r2SCAN gives O4SnW [Cmmm, No. 65] an O 2p PDOS per atom integrated over occupied states of 5.0 and a mean energy of the filled oxygen 2p states measured from the valence band edge of -6.15 eV.

r2SCAN predicts that CuNi2Sc3Zn3 [P-62m, No. 189] has a Sc 3d PDOS per atom integrated over occupied states of 2.1, a Sc 3d-band center vs. E_F (occupied states) of -1.91 eV, a Ni 3d PDOS per atom integrated over occupied states of 8.9, a Ni 3d-band center vs. E_F (occupied states) of -1.99 eV, a Cu 3d PDOS per atom integrated over occupied states of 9.8 and a Cu 3d-band center vs. E_F (occupied states) of -3.39 eV.

r2SCAN predicts that F4NO3RbTe [P-1, No. 2] has a Te 5p PDOS per atom integrated over occupied states of 1.5, a mean energy of the filled tellurium 5p states measured from the valence band edge of -4.92 eV, an O 2p PDOS per atom integrated over occupied states of 4.5, a mean energy of the filled oxygen 2p states measured from the valence band edge of -2.98 eV, a F 2p PDOS per atom integrated over occupied states of 5.6 and a mean energy of the filled fluorine 2p states measured from the valence band edge of -3.54 eV.

r2SCAN predicts that N3NpSr [C2/m, No. 12] has a Np 6d PDOS per atom integrated over occupied states of 2.2, a mean energy of the filled neptunium 6d states measured from the valence band edge of -3.81 eV, a Np 5f PDOS per atom integrated over occupied states of 3.9, a mean energy of the filled neptunium 5f states measured from the valence band edge of -2.22 eV, a N 2p PDOS per atom integrated over occupied states of 3.8 and a mean energy of the filled nitrogen 2p states measured from the valence band edge of -2.77 eV.

r2SCAN gives CaLaSn2 [Amm2, No. 38] a Sn 5p PDOS per atom integrated over occupied states of 3.1 and a Sn 5p-band center vs. E_F (occupied states) of -2.20 eV.

r2SCAN+rVV10 gives AgBiMgTe3 [P2_1/m, No. 11] an Ag 4d PDOS per atom integrated over occupied states of 9.9, an Ag 4d-band center vs. E_F (occupied states) of -4.60 eV, a Bi 6s PDOS per atom integrated over occupied states of 2.0, a Bi 6s-band center vs. E_F (occupied states) of -11.67 eV, a Bi 6p PDOS per atom integrated over occupied states of 2.6 and a Te 5s PDOS per atom integrated over occupied states of 1.9.

r2SCAN predicts that As2Bi2HfZr3 [P3m1, No. 156] has a Hf 5d PDOS per atom integrated over occupied states of 3.1, a Hf 5d-band center vs. E_F (occupied states) of -2.82 eV, a Zr 4d PDOS per atom integrated over occupied states of 3.1, a Zr 4d-band center vs. E_F (occupied states) of -2.55 eV, a Bi 6s PDOS per atom integrated over occupied states of 1.6 and a Bi 6s-band center vs. E_F (occupied states) of -11.26 eV.

r2SCAN gives Hf6In5Ta [Cmmm, No. 65] a Hf 5d PDOS per atom integrated over occupied states of 3.1, a Hf 5d-band center vs. E_F (occupied states) of -1.73 eV, a Ta 5d PDOS per atom integrated over occupied states of 4.0, a Ta 5d-band center vs. E_F (occupied states) of -1.45 eV, an In 5s PDOS per atom integrated over occupied states of 1.0 and an In 5s-band center vs. E_F (occupied states) of -6.31 eV.

r2SCAN predicts that La5Pb3Sb [P6_3/mcm, No. 193] has a La 5d PDOS per atom integrated over occupied states of 2.0, a La 5d-band center vs. E_F (occupied states) of -1.73 eV, a La 4f PDOS per atom integrated over occupied states of 0.1, a La 4f-band center vs. E_F (occupied states) of -1.10 eV, a Pb 6s PDOS per atom integrated over occupied states of 1.5 and a Pb 6s-band center vs. E_F (occupied states) of -8.23 eV.

r2SCAN predicts that La2Ag2O2TeS [P4mm] has a S 3p PDOS per atom integrated over occupied states of 4.9 and a mean energy of the filled sulfur 3p states measured from the valence band edge of -2.93 eV.

r2SCAN predicts that RhGeSb [P21/c] has a Sb 5s PDOS per atom integrated over occupied states of 1.7, a Sb 5s-band center vs. E_F (occupied states) of -9.15 eV, a Sb 5p PDOS per atom integrated over occupied states of 3.1 and a Sb 5p-band center vs. E_F (occupied states) of -2.97 eV.

r2SCAN gives La2Sn7Y [Cmmm, No. 65] a Sn 5s PDOS per atom integrated over occupied states of 1.5, a Sn 5s-band center vs. E_F (occupied states) of -7.07 eV, a Sn 5p PDOS per atom integrated over occupied states of 2.5 and a Sn 5p-band center vs. E_F (occupied states) of -2.52 eV.

r2SCAN predicts that LaMnSi2 [Cmcm, No. 63] has a Si 3p PDOS per atom integrated over occupied states of 3.0 and a Si 3p-band center vs. E_F (occupied states) of -3.37 eV.

r2SCAN+U gives CdO6SbW [P4_2nm, No. 102] a Sb 5p PDOS per atom integrated over occupied states of 1.0, a mean energy of the filled antimony 5p states measured from the valence band edge of -6.09 eV, an O 2p PDOS per atom integrated over occupied states of 5.0 and a mean energy of the filled oxygen 2p states measured from the valence band edge of -3.83 eV.

r2SCAN+rVV10 predicts that Bi4HgS7 [Cm, No. 8] has a Bi 6s PDOS per atom integrated over occupied states of 2.0, a mean energy of the filled bismuth 6s states measured from the valence band edge of -10.14 eV, a Bi 6p PDOS per atom integrated over occupied states of 2.2, a Hg 5d PDOS per atom integrated over occupied states of 9.9, a mean energy of the filled mercury 5d states measured from the valence band edge of -6.60 eV and a S 3p PDOS per atom integrated over occupied states of 4.7.

r2SCAN gives Ba5Zn2 [C2/c] a Ba 5p PDOS per atom integrated over occupied states of 6.0, a Ba 5p-band center vs. E_F (occupied states) of -14.55 eV, a Zn 3d PDOS per atom integrated over occupied states of 10 and a Zn 3d-band center vs. E_F (occupied states) of -7.23 eV.

r2SCAN+rVV10 predicts that In5S4 [Pa-3, No. 205] has an In 5s PDOS per atom integrated over occupied states of 1.1, a mean energy of the filled indium 5s states measured from the valence band edge of -4.94 eV, an In 5p PDOS per atom integrated over occupied states of 1.7, a S 3p PDOS per atom integrated over occupied states of 4.6 and a mean energy of the filled sulfur 3p states measured from the valence band edge of -2.48 eV.

r2SCAN+rVV10 gives Ba8RhAs3Cl4 [R-3m] an As 4p PDOS per atom integrated over occupied states of 5.0, a mean energy of the filled arsenic 4p states measured from the valence band edge of -0.40 eV, a Cl 3p PDOS per atom integrated over occupied states of 5.8 and a mean energy of the filled chlorine 3p states measured from the valence band edge of -4.64 eV.

r2SCAN+U predicts that SrCr2O4 [Pmmn] has a Cr 3d PDOS per atom integrated over occupied states of 4.1, a mean energy of the filled chromium 3d states measured from the valence band edge of -2.24 eV, an O 2p PDOS per atom integrated over occupied states of 5.1 and a mean energy of the filled oxygen 2p states measured from the valence band edge of -3.43 eV.

r2SCAN gives KGa(SeO3)2 [Pnma] a Se 4p PDOS per atom integrated over occupied states of 2.1, a mean energy of the filled selenium 4p states measured from the valence band edge of -4.74 eV, an O 2p PDOS per atom integrated over occupied states of 4.9 and a mean energy of the filled oxygen 2p states measured from the valence band edge of -2.52 eV.

r2SCAN predicts that GeO6PdRu [P4_2nm, No. 102] has a Ru 4d PDOS per atom integrated over occupied states of 5.8, a mean energy of the filled ruthenium 4d states measured from the valence band edge of -3.38 eV, an O 2p PDOS per atom integrated over occupied states of 4.9 and a mean energy of the filled oxygen 2p states measured from the valence band edge of -4.24 eV.

r2SCAN+rVV10 predicts that C14H10CuI2O5 [P-1, No. 2] has a Cu 3d PDOS per atom integrated over occupied states of 9.2, a mean energy of the filled copper 3d states measured from the valence band edge of -2.11 eV, a H 1s PDOS per atom integrated over occupied states of 0.6, a mean energy of the filled hydrogen 1s states measured from the valence band edge of -5.98 eV, a C 2p PDOS per atom integrated over occupied states of 2.7 and a mean energy of the filled carbon 2p states measured from the valence band edge of -4.87 eV.

r2SCAN predicts that Mn2Pt9Ti [P4/mmm, No. 123] has a Ti 3d PDOS per atom integrated over occupied states of 2.8, a Ti 3d-band center vs. E_F (occupied states) of -3.08 eV, a Mn 3d PDOS per atom integrated over occupied states of 5.5, a Mn 3d-band center vs. E_F (occupied states) of -2.91 eV, a Pt 5d PDOS per atom integrated over occupied states of 9.0 and a Pt 5d-band center vs. E_F (occupied states) of -3.60 eV.

r2SCAN gives AlF9In2 [P321, No. 150] a F 2p PDOS per atom integrated over occupied states of 5.7 and a mean energy of the filled fluorine 2p states measured from the valence band edge of -1.38 eV.